DFT results

- trigonal NiCuSb2 (P-3m1), under biaxial strain of -1% in the (11-20) plane: r²SCAN strain perpendicular to the (11-20) plane 0.892 %
- trigonal PtSi4C4Sn (P3m1), under biaxial strain of +0.5% in the (11-20) plane: r²SCAN strain perpendicular to the (11-20) plane -0.295 %